DFT results

crystal & symmetry & functional & remark & result \\
\hline
cubic TaV & Pm-3m & r2SCAN & - & unit cell volume (Z = 1) 31.41 Å³ \\
CsVCl6 & F-43m & MS-B86bl & - & cell volume V 1369 Å³; number of formula units Z 4 \\
orthorhombic AgSbSe & Pnma & PET-OMat-S (machine-learned potential) & - & volume of the unit cell (Z = 4) 362.1 Å³ \\
orthorhombic CaRe2O7 & Cmc21 & r2SCAN & - & volume of the unit cell (40 atoms) 495.2 Å³ \\
tetragonal W2CuNiAl8 & P4/mmm & PBE & - & volume of the unit cell 213.1 Å³; number of atoms in the cell 12; volume per atom 17.76 Å³ \\
trigonal Cd2ZnS2Se & P3m1 & PBE & - & unit-cell volume 151.5 Å³; number of atoms in the cell 6; volume per atom 25.25 Å³ \\
orthorhombic Tc2FeGe3 & Cmmm & r2SCAN & - & cell volume 198.4 Å³; number of atoms in the cell 12; volume per atom 16.53 Å³ \\
tetragonal InBi & P4/nmm & r2SCAN & doubtful: it relaxed to a cell whose proportions differ from the given one's by over 8% & cell volume V 126.4 Å³; number of formula units Z 2 \\
monoclinic Hf3S4Se2 & Cm & PBE+D3(BJ) & - & volume of the conventional unit cell (Z = 2) 404.7 Å³ \\
B2NP & R3m & PET-OMat-S (machine-learned potential) & - & unit-cell volume (hexagonal axes, Z = 3) 105.6 Å³ \\
BaAu3Si & R3m & r2SCAN+SOC & - & unit cell volume (hexagonal axes) 347.1 Å³; number of formula units Z 3 \\
trigonal KNbMoO6 & P3 & r2SCAN & - & unit cell volume (9 atoms) 140.3 Å³ \\
orthorhombic RbFeF4 & Pbcn & r2SCAN+U & - & unit-cell volume 368.9 Å³; number of atoms in the cell 24; volume per atom 15.37 Å³ \\
HfTi3Ge2C6 & P3m1 & PET-MAD-S 1.6+D3(BJ) (machine-learned potential) & - & unit cell volume 156.7 Å³; number of formula units Z 1 \\
orthorhombic Hf2GeN4 & Pbam & r2SCAN & - & conventional cell volume 151.9 Å³; number of formula units Z 2; volume per atom 10.85 Å³ \\
baddeleyite-type NbON & - & r2SCAN+rVV10 & - & unit cell volume 127.8 Å³; number of formula units Z 4 \\
tetragonal PbZn2Ge2 & I4/mmm & r2SCAN & - & unit cell volume (10 atoms) 202.7 Å³ \\
hexagonal ZrZn2Ga & P63/mmc & PBEsol & - & unit-cell volume 131.7 Å³; number of atoms in the cell 8 \\
rhombohedral Ti4HfCN4 & R3m & GFN1-xTB (tight binding) & - & unit cell volume (hexagonal axes, 30 atoms) 285.8 Å³ \\
rhombohedral RbCrTe2 & R-3m & r2SCANh & - & volume of the conventional unit cell (hexagonal axes) 374.0 Å³; number of atoms in the cell 12 \\
zinc-blende BP & - & CHGNet 0.3.0 (machine-learned potential) & - & conventional cell volume (8 atoms) 93.64 Å³; volume per atom 11.70 Å³ \\
Y3PS2 & P-3m1 & HSE06 & - & volume of the conventional unit cell (Z = 1) 128.9 Å³ \\
monoclinic Cd5Hg5S2Se8 & Cm & PET-MAD-S 1.6 (machine-learned potential) & - & unit-cell volume (40 atoms) 1143 Å³ \\
cubic CaTiO3 & Pm-3m & PBE & - & unit cell volume 58.67 Å³; number of atoms in the cell 5 \\
elpasolite Cs2AgInCl6 & - & r2SCANh & - & unit cell volume (Z = 4) 1162 Å³; volume per atom 29.04 Å³ \\
orthorhombic SrLaRh & Cmcm & PBEsol & - & unit cell volume (12 atoms) 376.5 Å³ \\
cubic LuWF6 & Fm-3m & PBEsol & - & unit cell volume (32 atoms) 573.0 Å³ \\
NaCl-type ZnS & - & SevenNet-0 (machine-learned potential) & - & unit cell volume (Z = 4) 133.5 Å³ \\
monoclinic LiInW2O8 & P2 & PBE & - & volume of the unit cell 144.0 Å³; number of atoms in the cell 12 \\
ZrICl & P2/m & r2SCAN+rVV10 & - & unit-cell volume 156.0 Å³; number of formula units Z 2; volume per atom 26.00 Å³ \\
NbNiB & P-62m & PBEsol & - & cell volume 97.54 Å³; number of atoms in the cell 9 \\
tetragonal Sc2Ti2Ge2C & I4/mmm & r2SCAN & - & unit cell volume (Z = 2) 237.4 Å³ \\